First-principles data

## Ba2La2Mg2TiWO12 [P-3m1]
r2SCAN results
number of electrons in occupied 5p states per Ba atom: 5.9
DOS-weighted average of E − E_VBM over occupied Ba 5p states: -10.62 eV
number of electrons in occupied 5d states per La atom: 1.1
DOS-weighted average of E − E_VBM over occupied La 5d states: -2.49 eV
number of electrons in occupied 4f states per La atom: 0.2
DOS-weighted average of E − E_VBM over occupied La 4f states: -1.51 eV

## calcium silver bismuth fluoride CaAgBiF6 [P42nm]
r2SCAN results
conduction-band density-of-states effective mass: 5.7 m0
effective density of states in the conduction band at 300 K: 3.4e+20 cm⁻³
CB1–CB2 separation: 0.00 eV
mh: 12 m0
hole DOS effective mass: 21 m0
valence-band effective DOS at 300 K: 2.4e+21 cm⁻³

## Ti8Sn4ON3 [P-3m1]
r2SCAN results
number of electrons in occupied 3d states per Ti atom: 2.8
titanium 3d band centre (filled states only, Fermi level at zero): -2.48 eV
number of electrons in occupied 5s states per Sn atom: 1.4
tin 5s band centre (filled states only, Fermi level at zero): -7.97 eV
number of electrons in occupied 5p states per Sn atom: 2.9
tin 5p band centre (filled states only, Fermi level at zero): -3.76 eV

## manganese cobalt germanide Mn3Co2Ge3 [P63/mcm]
r2SCAN results
V/N: 13.1 Å3/atom

## SrTiTeO6 [P312]
r2SCAN results
gravimetric heat capacity at constant volume (298 K): 0.462 J/(g K)

## La-Pd-Zn-Ga compound La2Pd4Zn3Ga [P-4m2]
r2SCAN results
principal EFG component Vzz at the La site: -1.52 ×10²¹ V/m²
η of the EFG at La: 0.33
abs(CQ) for La: 7.58 MHz
highest La NQR frequency: 1.61 MHz
principal EFG component Vzz at the Ga site: -2.64 ×10²¹ V/m²
η of the EFG at Ga: 0.00

## sodium silver indium iodide Na2AgInI6 [R3]
r²SCAN+rVV10 results
E_f: -0.86 eV per atom

## gallium niobium oxide GaNbO4 [I-4]
r²SCAN+rVV10 shifted to the HSE06 gap results
direct absorption onset at α = 1 μm⁻¹: 6.86 eV
calculated E_onset − Eg: 0.24 eV
direct absorption onset at α = 10 μm⁻¹: 6.90 eV
linear absorption coefficient (direct transitions, 589 nm): 0.00 per μm
ideal solar cell efficiency for a 0.5 μm thick absorber with direct absorption only: 0.0 %

## strontium copper fluoride Sr2CuF8 [C2/m]
HSE06 results
largest local magnetic moment (spin contribution): 0.554 Bohr magnetons

## silver gold bismuth oxide AgAu2BiO [I4/mmm]
r²SCAN+rVV10 results
calculated bandgap energy: 0.00 eV

## lanthanum nickel oxide La2NiO2 [I4/mmm]
PET-OMat-S (machine-learned potential) results
frequency of the highest optical mode at Γ in the computed cell: 491.4 cm⁻¹

## V-Cr-Rh compound V5Cr4Rh [P4/mmm]
r2SCAN results
average interband ε₂ between 800 and 2500 nm: 38

## Pd-Au-Zn compound PdAu2Zn2 [R-3m], at p = 6 GPa
r2SCAN results
remark: without LO-TO splitting
highest optical phonon frequency at Γ: 194 cm⁻¹

## strontium lead magnesium chloride SrPb2MgCl8 [P2/m]
r²SCAN+rVV10 results
conduction-band density-of-states effective mass: 1.7 m0
effective density of states in the conduction band at 300 K: 5.4e+19 cm⁻³
CB1–CB2 separation: 0.25 eV
mh: 1.3 m0
hole DOS effective mass: 1.7 m0
valence-band effective DOS at 300 K: 5.6e+19 cm⁻³

## rocksalt NbC [Fm-3m], neutral vacant C site, C-rich regime
r2SCAN results
E_f: 0.23 eV

## uranium vanadium oxide UVO5 [Pbcm], absolute temperature 300 K
r²SCAN+U results
κph: 6.4 W/m-K
monoisotopic lattice thermal conductivity: 6.4 W/m-K
polycrystalline lattice thermal conductivity (100 nm grain size): 4.9 W/m-K
lattice thermal diffusivity αL: 2.6 mm²/s
CV/V: 2.43 MJ/(m³ K)
heat-capacity-weighted anharmonic linewidth (% of frequency): 2.6

## radium uranium oxide RaU2O7 [I41/amd]
r2SCAN results
principal EFG component Vzz at the Ra site: 4.15 ×10²¹ V/m²
η of the EFG at Ra: 0.00
principal EFG component Vzz at the U site: -86.5 ×10²¹ V/m²
η of the EFG at U: 0.17

## bismuth tantalum oxide Bi4Ta2O11 [P-1], (0 1 0) surface, top layer BiO, then O
r2SCAN results
calculated E_gap at the surface: 3.29 eV

## sodium actinium manganese oxide NaAc3Mn2O9 [P-3m1]
r²SCAN+SOC results
magnetic anisotropy constant K: -0.047 MJ/m³
magnetic anisotropy ΔE: -0.027 meV per magnetic atom

## rubidium niobium fluoride Rb3NbF8 [P63mc]
HSE06 results
calculated smallest direct gap: 5.01 eV
calculated Eg (with SOC): 4.99 eV

## CsInS2 [C2/c]
r²SCAN+rVV10 results
DOS-weighted average of E − E_VBM over occupied S 3p states: -1.23 eV

## Cr-Mn-Fe compound CrMnFe [P3m1]
r2SCAN results
unscreened free-carrier plasma energy ħω_p: 4.43 eV
lowest unscreened intraband plasma energy over electric-field directions: 3.87 eV
lowest-energy plasmon: 12.02 eV
solar absorptance αs (opaque): 40 %
luminous transmittance of a 10 nm thick film: 17 %
hyperbolic window width: 0.00 eV

## hafnium iridium silicide Hf2IrSi2 [P4/mbm], sheared by +4.5% between the [100] and [001] axes
rSCAN results
average DOS within approximately ±0.2 eV of the Fermi level: 0.381 states/eV per atom

## chromium oxide Cr6O11 [P-1], (1 1 0) surface
r2SCAN results
E_surf: 1.34 J/m2